| Crystal | Space group | Functional | Result |
|---|---|---|---|
| CuZn2GaTe4 | I-4 | DFT-r2SCAN | total magnetic moment 0.00 μB per formula unit |
| CuSn4Se4I | P3m1 | HSEsol | magnetic moment 0.00 μB/formula unit |